Simulation summary

Crystal & Symmetry & Case & Method & Remark & Result & lab value \\
\hline
La$_2$RhCu$_2$ & C2/m & - & r²SCAN & - & calculated band gap 0.00 eV & - \\
Sr$_3$B$_6$O$_{11}$F$_2$ & P2$_1$ & - & r²SCAN & - & bulk modulus K 92 GPa & - \\
Nb$_3$IrSe$_8$ (2L) & - & - & r2SCAN+rVV10 & - & normal stiffness 59.1 GPa/nm; interfacial shear stiffness 20.9 GPa/nm; vdW gap between facing atomic planes 2.732 Å & - \\
CsSmCdTe$_3$ & Cmcm & temp. 300 K & r2SCAN+rVV10 & - & median speed of heat-carrying phonons along the lowest-κ direction 0.70 km/s; median lifetime of the phonons responsible for heat conduction along the hardest heat-flow direction 14 ps & - \\
Ba$_3$SnO$_4$ & Pmn2$_1$ & electrons in the conduction band & r2SCAN+SOC & - & thermopower at 900 K for a doping level of 1e+18 cm⁻³ -719 uV/K; thermopower at 900 K for a doping level of 1e+19 cm⁻³ -521 uV/K; thermopower at 900 K for a doping level of 1e+20 cm⁻³ -326 uV/K; thermopower at 900 K for a doping level of 1e+21 cm⁻³ -144 uV/K & - \\
Mg$_2$In$_2$Se$_5$ & P$\bar{3}$m1 & - & r2SCAN+rVV10 & without LO-TO splitting & maximum zone-center phonon frequency (no LO-TO splitting) 303 cm⁻¹ & - \\
Hf$_2$Zr$_3$Zn$_3$ & Immm & - & r²SCAN & - & unscreened Drude plasma energy 2.06 eV; smallest eigenvalue of the unscreened plasma frequency tensor 1.78 eV; lowest plasmon energy 15.30 eV; solar absorptivity of the opaque material 43 %; visible light transmission (VLT) through a 10 nm film 20 %; hyperbolic window width 0.00 eV & - \\
Cs$_4$U$_3$Mo$_3$O$_{20}$ & P1 & - & r2SCAN shifted to the HSE06 gap & - & refractive index at 589 nm at 20° to the c axis 1.88; 589 nm refractive index along an indicatrix axis inclined at 23° to b 1.89; principal refractive index at 589 nm (25° from a) 1.92 & - \\
NaCaBi & P4/nmm & - & r2SCAN+rVV10 & - & bulk modulus K 19 GPa & - \\
HfRh$_5$ & Cmmm & - & PBEsol & without LO-TO splitting & maximum zone-center phonon frequency (no LO-TO splitting) 225 cm⁻¹ & - \\
La3Pd5Si & Imma & - & r²SCAN & - & calculated band gap 0.00 eV & band gap = 0 eV (a metal, no gap) \\
Sc$_3$AuC$_2$ & P6$_3$/mmc & - & r²SCAN & - & scandium 3d occupation number per atom 1.7; gold 5d occupation number per atom 9.7; centre of gravity of the occupied Au 5d states with respect to the top of the valence band -4.38 eV; carbon 2p occupation number per atom 3.5; centre of gravity of the occupied C 2p states with respect to the top of the valence band -1.16 eV & - \\
Ca$_5$Au$_6$Zn & Immm & - & r²SCAN & - & orbital-resolved DOS at E$_F$ for Ca 3d (eV⁻¹ per Ca atom) 0.53; orbital-resolved DOS at E$_F$ for Au 5d (eV⁻¹ per Au atom) 0.043; orbital-resolved DOS at E$_F$ for Zn 3d (eV⁻¹ per Zn atom) 0.006 & - \\
MnSb$_2$Te$_4$ (2L) & - & - & r2SCAN+rVV10 & - & normal stiffness 31.2 GPa/nm; interfacial shear stiffness 15.1 GPa/nm; vdW gap between facing atomic planes 3.08 Å & - \\
MnIr$_3$ & I4/mmm & ++− spin pattern & WC & - & D(E) averaged from about 0.4 eV below to about 0.4 eV above E$_F$ 0.926 states/eV per atom; spin polarization near the Fermi level 4.51 %; largest single-site spin moment (m$_{max}$) 2.458 μ_B; energy relative to the ferromagnetically initialized state -31.81 meV per Mn atom & - \\
BaY$_2$ZnO$_5$ & Pnma & - & r²SCAN & - & barium phonon band centre 98 cm⁻¹; yttrium phonon band centre 198 cm⁻¹; zinc phonon band centre 197 cm⁻¹; oxygen phonon band centre 370 cm⁻¹ & - \\